Calculated properties

Task: estimate the SCAN result for rhombohedral Al$_2$PAs (space group R3m).
Answer: enthalpy of formation -0.68 eV per atom

Q: What does TM give for tetragonal La$_2$PSb (space group P4/mmm)?
A: The near-Fermi-level density of states (DOS, window half-width ≈ 0.2 eV) is 0.102 states/eV per atom.

Task: estimate the HSE06 result for monoclinic strontium osmium oxide Sr$_{11}$Os$_4$O$_{24}$ (space group C2/c).
Answer: calculated smallest direct band-gap energy E$_g$,dir 1.32 eV

Task: estimate the HSE06 result for rhombohedral francium rubidium silver antimonide FrRb$_2$Ag$_3$Sb$_2$ (space group R$\bar{3}$m).
Answer: calculated minimum direct band gap 1.806 eV

Task: estimate the r2SCAN+rVV10 result for I2O5 (space group P21/c).
Answer: heat capacity per unit mass at constant volume and 298 K 0.407 J/(g K)

Q: What does HSE06 give for substitutional Tl on the Pb site in orthorhombic lead uranate (space group Pbcm)?
A: The (+/-) level relative to the valence band maximum is 0.99 eV and the (+/-) level's depth below the conduction band minimum is 2.14 eV.

Q: What does r2SCAN give for VFeRu (space group P-3m1)?
A: The real part of the dielectric function at 633 nm is 10 and the dielectric loss factor ε″ at 633 nm wavelength is 32.

Q: What does r2SCAN and r2SCAN+rVV10 give for tetragonal AgAlGeSe$_4$ (space group I$\bar{4}$) (remark: signs depend on the cell's orientation)?
A: The Pockels coefficient r$_{41}$ is -4.72 pm/V, the Pockels coefficient r$_{63}$ is -3.91 pm/V, the Pockels coefficient r$_{51}$ is 0.57 pm/V and the Pockels coefficient r$_{13}$ is 0.27 pm/V.

Q: What does HSE06 give for a missing S atom in monoclinic Ag$_2$Al$_2$Te$_3$S (space group C2)?
A: The (2+/0) level relative to the valence band maximum is 0.36 eV, the (2+/0) level's depth below the conduction band minimum is 1.80 eV, the (0/-) level relative to the valence band maximum is 1.61 eV, the (0/-) level's depth below the conduction band minimum is 0.54 eV, the (-/2-) level relative to the valence band maximum is 2.00 eV and the (-/2-) level's depth below the conduction band minimum is 0.16 eV.

Q: What does HSE06+D3(BJ) give for trigonal hafnium titanium telluride Hf$_2$TiTe$_6$ (space group P$\bar{3}$m1)?
A: The softest optical mode frequency at q = 0 (negative if unstable) is 27.18 cm⁻¹.

Q: What does r2SCAN+rVV10 give for orthorhombic rubidium silver copper chloride RbAgCu$_2$Cl$_4$ (space group I222)?
A: The electric field gradient (EFG) V$_{zz}$ at copper nuclei is -7.96 ×10²¹ V/m², the Cu-site field-gradient asymmetry parameter is 0.22, the size of the Cu NMR quadrupolar coupling C$_Q$ is 42.3 MHz, the highest nuclear quadrupole resonance frequency of copper is 21.3 MHz, the electric field gradient (EFG) V$_{zz}$ at chlorine nuclei is 7.85 ×10²¹ V/m² and the Cl-site field-gradient asymmetry parameter is 0.95.

Task: estimate the r2SCAN result for rhombohedral intermetallic Y$_3$Pt$_8$Cu (space group R3m).
Answer: Pt–Pt nearest-neighbor distance 2.65 Å, shortest Pt–Cu bond length 2.80 Å and shortest Y–Pt bond length 2.96 Å

Q: What does r2SCAN+U give for ZnNiTi(PO4)3 (space group R3c)?
A: The calculated density is 3.55 g/cm3.

Q: What does PET-OMat-S (machine-learned potential) give for monoclinic potassium lithium thallium iodide K$_2$LiTlI$_4$ (space group P2/m)?
A: The mean atomic volume is 41.7 A^3/atom.

Task: estimate the r2SCAN result for MgGaRhO4 (space group P4122).
Answer: electric field gradient (EFG) V$_{zz}$ at magnesium nuclei 0.42 ×10²¹ V/m², Mg-site field-gradient asymmetry parameter 0.37, size of the Mg NMR quadrupolar coupling C$_Q$ 2.04 MHz, highest nuclear quadrupole resonance frequency of magnesium 0.598 MHz, electric field gradient (EFG) V$_{zz}$ at gallium nuclei -2.53 ×10²¹ V/m² and Ga-site field-gradient asymmetry parameter 0.84

Task: estimate the r2SCAN result for Ti$_2$AlN MAX phase.
Answer: calculated density 4.34 g/cm3, energy of cohesion 5.73 eV per atom and DOS at E$_F$ 0.459 per eV per atom
Experimentally, Ti2AlN (P63/mmc) has a density of 4.31 g/cm³ (H phase, 298 K, from X-ray lattice parameters).